Simulation summary

Q: What does DFT (r2SCAN) give for amorphous Ni63Ti21P16 (remark: a learned potential made the glass)?
A: The resistivity ρ at 300 K (Kubo-Greenwood) is 186 μΩ cm.

Task: estimate the DFT (r2SCAN) result for W51Y20Pd17Al12 glass (remark: a learned potential made the glass; the alloy has partly unmixed).
Answer: resistivity ρ at 300 K (Kubo-Greenwood) 195 μΩ cm